{"compound": "amorphous Sn-Ga-Zn-O (cation ratio Sn:Ga:Zn = 46:35:19)", "method": "r2SCAN+rVV10", "remark": "a learned potential made the glass; this method failed its lab check; its conductivities tend to be low", "AF thermal conductivity at 300 K [W m⁻¹ K⁻¹]": 0.856, "thermal diffusivity a (T = 300 K) [mm²/s]": 0.333}
{"compound": "2H-ScCuO2", "method": "the study of doping limits (r2SCAN, against HSE06's band edges)", "p-type doping limit relative to the valence band maximum [eV]": -0.49, "n-type Fermi-level pinning position below the conduction band edge [eV]": 1.76}
{"compound": "Fe2Mn13", "space_group": "No. 2", "method": "r2SCAN", "average volume per atom [Å³ per atom]": 14.1}
{"compound": "AgKRbF6", "space_group": "No. 8", "method": "r2SCAN", "phonon cutoff frequency [cm^-1]": 609, "zone-center wavenumber ν_LO of the highest longitudinal mode [cm^-1]": 606, "phonon band center [cm^-1]": 215, "Debye temp. (from avg. phonon frequency) [K]": 413, "max. phononic bandgap width [cm^-1]": 62, "zero-point energy (ZPE) [meV/atom]": 40.0}
{"compound": "CuTl2F8", "space_group": "No. 12", "method": "HSE06", "size of the largest magnetic moment inside any copper atomic sphere [μ_B]": 0.82}
{"compound": "Mo2Rh", "space_group": "I4/mmm", "method": "r2SCAN+SOC", "average volume per atom [Å³ per atom]": 15.0}
{"compound": "CsSiTe3", "space_group": "P-1", "method": "LDA", "remark": "doubtful: it relaxed to a cell whose proportions differ from the given one's by over 8%", "lowest optical phonon frequency at Γ (imaginary shown as negative) [cm^-1]": 41.50}
{"compound": "Ta2O5", "space_group": "No. 65", "experiment": "Ta2O5 (phase not stated): static permittivity 24 (approximate value)", "method": "r2SCAN+D3(BJ)-ATM", "static ε_r": 149.6}